Calculated properties

compound, symmetry, functional, result
ZrGeO4, P-421m, HSE, computed direct band gap 4.32 eV; computed SOC-corrected band gap 4.31 eV
Mg4IrPt2, R-3m, r²SCAN, reflectance at a wavelength of 450 nm 57 %; reflectance at a wavelength of 550 nm 63 %; reflectance at a wavelength of 633 nm 67 %; reflectance at a wavelength of 650 nm 67 %
Zr3Ni3Ga8, C2/m, r²SCAN, ratio of absorption cross-section to particle volume for a small sphere suspended in water at wavelengths of 400 to 700 nm 11 μm²/μm³; ratio of absorption cross-section to particle volume for a small sphere suspended in water at wavelengths of 700 to 1350 nm 4.5 μm²/μm³
Hg3S2Se, C2, HSE06+D3(BJ), computed band gap 1.68 eV